Computed values

formula	symmetry	functional	result
C₉H₁₃CuIN₉S₃	P-1	r2SCAN + SOC	valence-band spin splitting 0.00 meV; valence-band spin-splitting strength αv 0.00 eV Å; SOC-induced conduction-band spin splitting 0.00 meV; spin-splitting strength α in the conduction band 0.00 eV Å
CaAgVO₄	P2₁/m	r2SCAN + SOC	valence-band spin splitting 0.00 meV; valence-band spin-splitting strength αv 0.00 eV Å; SOC-induced conduction-band spin splitting 0.00 meV; spin-splitting strength α in the conduction band 0.00 eV Å
LiLaF4	I41/a	r2SCAN + SOC	valence-band spin splitting 0.00 meV; valence-band spin-splitting strength αv 0.00 eV Å; SOC-induced conduction-band spin splitting 0.00 meV; spin-splitting strength α in the conduction band 0.00 eV Å
WN₂ (tungsten dinitride)	Fd-3m	r2SCAN + SOC	valence-band spin splitting 0.00 meV; valence-band spin-splitting strength αv 0.00 eV Å; SOC-induced conduction-band spin splitting 0.00 meV; spin-splitting strength α in the conduction band 0.00 eV Å
K₂LaSbTe₄	P2/m	r2SCAN + SOC	valence-band spin splitting 0.00 meV; valence-band spin-splitting strength αv 0.00 eV Å; SOC-induced conduction-band spin splitting 0.00 meV; spin-splitting strength α in the conduction band 0.00 eV Å
Ba6RhN2Br3	C2/m	r2SCAN + SOC	valence-band spin splitting 0.00 meV; valence-band spin-splitting strength αv 0.00 eV Å; SOC-induced conduction-band spin splitting 0.00 meV; spin-splitting strength α in the conduction band 0.00 eV Å
SrNbO2N	Ima2	r2SCAN + SOC	valence-band spin splitting 10 meV; SOC-induced conduction-band spin splitting 0.00 meV
La₅O₄(TeO₃)₂Br₃	C2/m	r2SCAN + SOC	valence-band spin splitting 0.00 meV; valence-band spin-splitting strength αv 0.00 eV Å; SOC-induced conduction-band spin splitting 0.00 meV; spin-splitting strength α in the conduction band 0.00 eV Å
C₃₂H₃₀N₄O₁₀	P-1	r2SCAN + SOC	valence-band spin splitting 0.00 meV; valence-band spin-splitting strength αv 0.00 eV Å; SOC-induced conduction-band spin splitting 0.00 meV; spin-splitting strength α in the conduction band 0.00 eV Å
C11H11NO4S	P-1	r2SCAN + SOC	valence-band spin splitting 0.00 meV; valence-band spin-splitting strength αv 0.00 eV Å; SOC-induced conduction-band spin splitting 0.00 meV; spin-splitting strength α in the conduction band 0.00 eV Å
TlS₃Br	P-1	r2SCAN + SOC	valence-band spin splitting 0.00 meV; valence-band spin-splitting strength αv 0.00 eV Å; SOC-induced conduction-band spin splitting 0.00 meV; spin-splitting strength α in the conduction band 0.00 eV Å
MoSAt	F-43m	r2SCAN + SOC	valence-band spin splitting 99 meV; SOC-induced conduction-band spin splitting 6 meV; spin-splitting strength α in the conduction band 0.21 eV Å